orthorhombic ReCsO4 was studied in r2SCAN, where its E_form equals -2.06 eV/atom. In experiments on ReCsO4 (Pnma), the formation enthalpy is -1076 kJ/mol (298 K). orthorhombic Tl4CsBrF4 (Cmcm) was studied in HSE06, where its calculated minimum direct band gap equals 4.00 eV. hexagonal Pb3Zr5Sb (P6_3/mcm) was studied in r2SCAN, where its calculated energy band gap equals 0.00 eV. spinel Rh2MnO4 was studied in PBEsol+DMFT at 600 K, where its magnetic-ion PDOS normalized to the total DOS at the poorer DMFT gap edge (0 when the gap is absent or determined by a wide band) equals 2 % and its average long-lived magnetic moment of the Mn atoms from DMFT equals 4.8 Bohr magnetons. Within r2SCAN, tetragonal Al6Fe3Nb (P4mm) is found to have an average volume per atom of 13.3 Å³/atom. Within PBE, cubic Rh3Ge (Pm-3m) is found to have a net spin moment of 0.00 μB per atom. Within HSE06, cubic GaLi3Br4 (Pm-3m) is found to have a calculated minimum direct band gap of 1.07 eV. SnSe, doped with 10^18.68 cm⁻³ Na, grown at 340 °C with anion share 1 was studied in VASP (PBEsol with hybrid band edges) (remark: in holes, at the solubility limit), where its log10 of the doping limit in cm⁻³ equals 19.58. Within r2SCAN, monoclinic TiSb2O5 (C2/c) is found to have a mass per unit volume of 5.19 g/cc and a cohesive energy of the solid of 5.06 eV/atom. Within HSE06, monoclinic TiScLiO4 (Cm) is found to have a calculated minimum direct band gap of 4.75 eV. trigonal ZnPtRb2 (P-3m1) was studied in HSE06, where its calculated energy band gap equals 0.00 eV. Within GW (G0W0 from PBEsol), β-PbF2 (10 GPa) is found to have a calculated energy band gap of 6.30 eV. As measured, PbF2 (CaF2 type, Fm-3m) at ambient pressure has a band gap of 5.0 eV (approximate). orthorhombic YbCsI3 (Pnma) was studied in r2SCAN+rVV10, where its calculated energy band gap equals 1.34 eV. monoclinic Pt2CuAg5O8 (C2/m) was studied in r2SCANh, where its net spin moment equals 0.00 μB per atom. monoclinic TaCuNa2O4 (P2/c) was studied in r2SCAN, where its E_form equals -2.19 eV/atom. Within r2SCAN+rVV10, orthorhombic LuOI (Pnma) is found to have a shear modulus of elasticity of 20 GPa and an elastic modulus (E) of 53 GPa.